* Mg2SnVO6 [P1]: r2SCAN+U band gap pressure coefficient -7.1 meV/GPa, theoretical band-gap deformation potential dE_g/d ln V 1.28 eV, theoretical logarithmic volume derivative of the minimum direct bandgap 1.33 eV, logarithmic volume derivative of the magnetic moment 0.44, bulk modulus under hydrostatic loading 180 GPa
* AlWO4 (aluminum tungsten oxide) [C2/m, #12]: r2SCAN+U band gap pressure coefficient 3.9 meV/GPa, theoretical band-gap deformation potential dE_g/d ln V -1.03 eV, theoretical logarithmic volume derivative of the minimum direct bandgap -0.77 eV, bulk modulus under hydrostatic loading 263 GPa